DFT results

Sc$_{2}$SeS$_{2}$ [#71] by r²SCAN → mean coefficient of linear thermal expansion at 1000 K 10.6 ppm/K, mean coefficient of linear thermal expansion at 1300 K 10.6 ppm/K